Simulation summary

r2SCAN+U run on BiIn2CrO6 (space group R3) finished: mean electron mass = 1.10 electron masses
r2SCAN run on MnFeGe2 (space group P4/mmm), lattice fixed to that of MnFeSi2 finished: longitudinal speed of sound in a polycrystal = 6.839 km/s, transverse speed of sound in a polycrystal = 3.243 km/s, elastic Debye temperature = 498.5 K
r2SCAN run on Zn2PN3 (space group Cmc21) finished: refractive indices for light polarised (along a) = 2.238, refractive indices for light polarised (along b) = 2.236, refractive indices for light polarised (along c) = 2.250
r2SCAN shifted to the HSE06 gap run on Na4Er3BiS8 (space group R-3m) finished: refractive index at long wavelengths = 2.35, electronic permittivity = 5.54, refractive index at 589 nm = 2.49, birefringence at long wavelengths = 0.149, birefringence at 589 nm = 0.189, Abbe number = 14
HSE06 run on PbIn2S4 (space group Pnma) finished: computed band gap = 2.14 eV
r2SCAN+rVV10 run on MnInTiTe3 (space group P21/m) finished: net moment = 0.00 μB per atom
r2SCAN run on TaRh2Cu (space group P4/mmm) finished: states at Fermi level with spin-orbit coupling = 0.14 per eV per atom, cohesive energy with spin-orbit coupling = 5.98 eV/atom
r2SCAN run on Zr2AsP (space group R3m) (remark: metallic, and in good metals electrons carry most of the heat) finished: bulk over shear modulus = 1.66, longitudinal sound speed = 6.27 km/s, transverse sound speed = 3.63 km/s, mean sound speed = 4.03 km/s, Debye temperature = 445 K, minimum lattice thermal conductivity = 1.0 W/(m K)
r2SCAN+rVV10 with HSE06 band edges run on rhombohedral BaGeF6(10-10) deposited on rhombohedral BaSiF6(10-10), coincidence cell 2 finished: valence offset (film less substrate) = -0.137 eV, conduction offset (film less substrate) = -1.90 eV
HSE06 run on HgInAsSe (space group R3m), O on As's site finished: transition level above valence band (+1/0) = 0.20 eV, transition level below conduction band (+1/0) = 0.00 eV
r2SCAN run on Sn(SeO3)2 (space group P21/c), self-trapped electron finished: trapping energy = 0.60 eV, level below conduction band = 3.10 eV, distortion energy = 2.50 eV
r2SCAN+rVV10 run on Na2NpI8 (space group C2/m) finished: energy of formation = -0.93 eV per atom
HSE06 run on Pd2B (space group Pnnm) finished: density of states within about 0.2 eV of the Fermi level = 0.210 states/eV per atom
r2SCAN and r2SCAN+rVV10 run on AgZn2AlTe4 (space group I-42m) (remark: signs depend on the cell's orientation) finished: electrons' part of the Pockels coefficient (r41) = 3.51 pm/V, electrons' part of the Pockels coefficient (r63) = 3.50 pm/V
HSE06 run on CaGeTe2 (space group Pm) finished: computed least direct gap = 1.39 eV
r2SCAN run on Ag3Mg4F12 (space group Im-3) finished: interband ε2 (0.5 eV) = 0.00, interband ε2 (0.75 eV) = 0.04, interband ε2 (1 eV) = 0.23, interband ε2 (1.25 eV) = 0.24, interband ε2 (1.5 eV) = 0.57, interband ε2 (2 eV) = 0.00
r2SCAN+SOC run on hcp Ni (space group P63/mmc), shear strain of +0.75% between the [0001] and [1-100] directions finished: computed band gap = 0.00 eV [measured: unstrained Ni (phase not stated): band gap = 0 eV (a metal, no gap)]
r2SCAN+rVV10 with HSE06 band edges run on 1L-PtSe2 contacted by Al(100) (remark: this method failed a lab check: a barrier's change between two contacts, against spectra) finished: electron barrier = 0.939 eV, hole barrier = 0.802 eV
vdW-DF-cx run on CrNi2Pd (space group P4/mmm) finished: computed band gap = 0.00 eV
HSE06 run on RuCuBi2O6 (space group R3), 6 GPa (remark: not the ground state) finished: largest spin moment on one atom = 1.618 μB
r2SCAN + spin-orbit coupling run on BaAg2SnTeS3 (space group P1), electron transport (remark: The undoped crystal's own electrons and holes change the coefficient by 10 μV/K or more up to 10¹⁸ per cm³ at 900 K, and the second set's often at heavier doping and lower temperature too. Those values hang on the gap, and on giving electrons and holes the same relaxation time. r2SCAN usually makes a gap too narrow. HSE06 gives these bands a gap of 1.31 eV) finished: Seebeck coefficient at 300 K (doping 1e+18 per cm³) = -358 μV/K, Seebeck coefficient at 300 K (doping 1e+19 per cm³) = -181 μV/K, Seebeck coefficient at 300 K (doping 1e+20 per cm³) = -94 μV/K, Seebeck coefficient at 300 K (doping 1e+21 per cm³) = -56 μV/K
r2SCAN+rVV10 run on C21H14FIO2S (space group P-1) finished: energy above hull = 245 meV/atom, cohesive energy = 5.22 eV/atom, density = 1.85 g/cm³, formation energy with spin-orbit coupling = -0.079 eV/atom
r2SCAN+rVV10 run on Cs2GeS3 (space group C2/m) finished: field gradient Vzz (Ge) = -9.39 ×10²¹ V/m², field gradient's asymmetry (Ge) = 0.83, quadrupole coupling size (Ge) = 44.5 MHz, highest NQR line (Ge) = 6.98 MHz
r2SCAN with hybrid band edges run on a-Y0.8Nb0.2O1.7 in contact with GaN (remark: a learned potential made the glass) finished: hole barrier = 1.148 eV
r2SCAN run on TlBaSrCa2Cu3O9 (space group Pm) finished: nearest neighbours (Cu–O) = 1.89 Å, nearest neighbours (Tl–O) = 2.10 Å, nearest neighbours (Ca–O) = 2.39 Å, nearest neighbours (Sr–O) = 2.50 Å, nearest neighbours (Ba–O) = 2.72 Å
SCAN0 run on bct Si (space group I4/mmm), ε = +1.5% along [001], all other strain components zero finished: computed smallest direct gap = 1.541 eV [measured: unstrained Si (Fd-3m): smallest direct gap = 3.4 eV (300 K)]
HSE06 run on BaAg2SiTe2Se2 (space group C2) finished: computed least direct gap = 0.92 eV, computed band gap with spin-orbit coupling = 0.92 eV, computed least direct gap with spin-orbit coupling = 0.92 eV
r2SCAN+rVV10 run on YInSeS (space group R3m) finished: rms displacement at 298 K (Y, c) = 0.140 Å, rms displacement at 298 K (Y, perpendicular to c) = 0.092 Å, rms displacement at 298 K (In, c) = 0.202 Å, rms displacement at 298 K (In, perpendicular to c) = 0.177 Å, rms displacement at 298 K (Se, c) = 0.122 Å, rms displacement at 298 K (Se, perpendicular to c) = 0.107 Å
r2SCAN run on double perovskite Ba2MgWO6 (space group Fm-3m) finished: elastic constant (C11) = 217 GPa, elastic constant (C12) = 94.8 GPa, elastic constant (C44) = 100 GPa
r2SCAN run on MgTa2O6 (space group P42/mnm), Cd substituting for Ta, 1 in 8 finished: lattice constant a = 4.749 Å, lattice constant c = 9.274 Å, mean distance from the doped site to its 6 nearest neighbours = 2.163 Å, change in volume per atom = 1.979 %
r2SCAN run on ScPaV2O8 (space group I-4) finished: energy of formation = -3.21 eV per atom
r2SCAN run on Y4ScCu5 (space group P4/mmm) finished: electrons per atom (filled shells, Y 4d) = 2.3, band centre from the Fermi level (filled shells, Y 4d) = -2.00 eV, electrons per atom (filled shells, Sc 3d) = 1.9, band centre from the Fermi level (filled shells, Sc 3d) = -1.83 eV, electrons per atom (filled shells, Cu 3d) = 9.7, band centre from the Fermi level (filled shells, Cu 3d) = -3.20 eV